crystal & space group & functional & remark & result \\
\hline
MnPd2Al & No. 123 & LDA & not the ground state & unit-cell volume (Z = 1) 54.66 Å³ \\
InSeS & C2/m & r2SCAN+D3(BJ) & - & unit cell volume 279.2 Å³; number of formula units Z 4; volume per atom 23.27 Å³ \\
CuSb & Fm-3m & PET-OMAD-S (machine-learned potential) & - & unit cell volume 152.8 Å³; number of formula units Z 4 \\
Pb7Br2F12 & P-6 & r²SCAN & - & volume of the unit cell (21 atoms) 371.9 Å³ \\
Li3Nb2VCo3Al3 & No. 9 & PET-OMat-S (machine-learned potential) & - & cell volume (48 atoms) 632.3 Å³ \\
Nb2V3Al & No. 166 & HSE06 & - & unit cell volume (hexagonal axes, 18 atoms) 270.1 Å³ \\
BaPdIn & No. 12 & GGA-PBEsol & - & volume of the unit cell 334.0 Å³; number of atoms in the cell 12 \\
alpha-silicon nitride & - & GFN1-xTB (tight binding) & - & unit cell volume 320.0 Å³; number of atoms in the cell 28 \\
CsO3Cl & No. 160 & r²SCAN & - & cell volume V (hexagonal axes) 291.5 Å³; number of atoms in the cell 15 \\
B1 zirconium nitride & - & RPBE & - & cell volume (Z = 4) 98.91 Å³; volume per atom 12.36 Å³ \\
CuGa2AsS2 & No. 119 & HISS & - & cell volume (Z = 2) 239.1 Å³ \\
rubidium dichloroiodide (RbICl2) & No. 166 & r2SCAN+rVV10 & - & volume of the unit cell (hexagonal axes) 384.7 Å³; number of formula units Z 3 \\
ordered PbSi1.5Ge2.5 & No. 5 & GGA-PBEsol & - & volume of the unit cell 493.6 Å³; number of atoms in the cell 20 \\
vacancy-ordered double perovskite Cs2SnCl6 & Fm-3m & PET-OMAD-S+D3(BJ) (machine-learned potential) & - & unit-cell volume 1016 Å³; number of atoms in the cell 36 \\
Zr2SnO3 & No. 187 & GGA-PBE & doubtful: it relaxed to a cell whose proportions differ from the given one's by over 8% & unit cell volume (6 atoms) 103.8 Å³ \\
Ca7Mg16GeF48 & No. 1 & r2SCAN0 & - & unit cell volume 928.8 Å³; number of atoms in the cell 72; volume per atom 12.90 Å³ \\